GeO2 (P6_322) / r²SCAN / average Bader charge of Ge 2.59 e / average Bader charge of O -1.30 e